cubic Sn4P3S (Pm-3m) was studied in PBEsol, where its cell volume equals 171.6 Å³, its number of formula units Z equals 1 and its volume per atom equals 21.45 Å³. Within r2SCAN, tetragonal PaOsPO (P4/nmm) is found to have a volume of the unit cell (8 atoms) of 120.7 Å³. Within r2SCAN, trigonal AlSnSbO6 (P312) is found to have a unit cell volume (9 atoms) of 95.94 Å³ and a volume per atom of 10.66 Å³. Within PET-OMAD-S (machine-learned potential), hexagonal Be2Mn (P6_3/mmc) is found to have a unit cell volume (12 atoms) of 98.05 Å³. Within PBEsol, trigonal Eu2O2S (P-3m1) is found to have a conventional cell volume (Z = 1) of 84.92 Å³. Within MACE-MPA-0 (machine-learned potential), rhombohedral Sc2O3 (R-3c) is found to have a unit cell volume (hexagonal axes) of 358.6 Å³, a number of formula units Z of 6 and a volume per atom of 11.95 Å³. Within MACE-MPA-0+D3(BJ) (machine-learned potential), monoclinic Bi2Br3I3 (Cm) is found to have a unit cell volume of 639.6 Å³ and a number of formula units Z of 2. cubic Li2PtBi (F-43m) was studied in r2SCAN+rVV10, where its cell volume V (16 atoms) equals 271.4 Å³ and its volume per atom equals 16.96 Å³. Nb2Ta5 (R-3m) was studied in PBEsol, where its unit-cell volume (hexagonal axes) equals 369.9 Å³ and its number of atoms in the cell equals 21. Within r2SCAN, SnSb3 (R-3m) is found to have a cell volume V (hexagonal axes, 24 atoms) of 743.8 Å³ and a volume per atom of 30.99 Å³. Within r2SCAN+rVV10, tetragonal Zn2GeTe4 (I-4) is found to have a volume of the unit cell (14 atoms) of 414.3 Å³ and a volume per atom of 29.59 Å³. Within r2SCAN+rVV10, Cs3AlCl6 (Fm-3m) is found to have a unit cell volume (Z = 4) of 1330 Å³. orthorhombic HfTiC (Fmmm) was studied in r2SCAN, where its unit cell volume equals 315.5 Å³ and its number of formula units Z equals 8. rhombohedral Sn2SeO3 (R-3m) was studied in r2SCAN, where its unit cell volume (hexagonal axes, Z = 6) equals 615.8 Å³. tetragonal Cr5Ge3 (I4/mcm) was studied in HSE06+D3, where its volume of the conventional unit cell equals 473.9 Å³, its number of atoms in the cell equals 32 and its volume per atom equals 14.81 Å³. Within r2SCAN, tetragonal Ti4TaZn3 (P4/mmm) is found to have a unit cell volume (8 atoms) of 128.5 Å³.